| Formula | Symmetry | Theory | Result |
|---|---|---|---|
| KGeH$_{3}$ (potassium germyl) | P2$_{1}$/m, monoclinic | PBEsol | unit cell volume (10 atoms) 159.6 Å³; volume per atom 15.96 Å³ |
| CdSe$_{2}$Zn | R3m, rhombohedral | PBE | unit cell volume (hexagonal axes) 317.6 Å³; number of formula units Z 3 |
| As$_{3}$Ga$_{4}$P | Amm2, orthorhombic | PET-OMAD-S (machine-learned potential) | conventional cell volume 352.4 Å³; number of formula units Z 2; volume per atom 22.02 Å³ |
| CHf$_{4}$N$_{2}$ | I$\bar{4}$m2, tetragonal | PBEsol | volume of the unit cell 186.4 Å³; number of formula units Z 2 |
| HfN$_{2}$Ti | Pmmn, orthorhombic | PET-OMAD-S (machine-learned potential) | cell volume (8 atoms) 83.35 Å³ |
| BHfOs | Pnma, orthorhombic | r2SCAN | cell volume V (12 atoms) 159.6 Å³ |
| NbTe2 | R3m | HSE06+D3(BJ) | volume of the conventional unit cell (hexagonal axes, Z = 3) 217.5 Å³ |
| Al$_{2}$B$_{2}$P$_{3}$Sb | R3m, rhombohedral | r²SCAN0 | unit cell volume (hexagonal axes) 419.3 Å³; number of formula units Z 3 |
| BiVO4 | Cmmm | LDA | unit cell volume (Z = 2) 151.2 Å³ |
| Co4I3Br9 | R-3 | r²SCAN+rVV10 | unit-cell volume (hexagonal axes) 2497 Å³; number of formula units Z 6 |
| TaNb3N4Br4 | P3m1 | LDA | unit cell volume 199.1 Å³; number of formula units Z 1 |
| Mg$_{4}$STe$_{3}$ | R3m, rhombohedral | r²SCAN+rVV10 | volume of the conventional unit cell (hexagonal axes) 730.6 Å³; number of formula units Z 3 |
| MoCo | P4/mmm | PBEsol | conventional cell volume (Z = 1) 24.99 Å³ |
| SnGe | R-3m | revTPSS | cell volume V (hexagonal axes) 350.6 Å³; number of atoms in the cell 12 |
| GaIn | Aem2, orthorhombic | LDA | cell volume V 366.8 Å³; number of formula units Z 8 |
| SSeSn$_{2}$ | Amm2, orthorhombic | LDA | unit cell volume (8 atoms) 191.1 Å³; volume per atom 23.89 Å³ |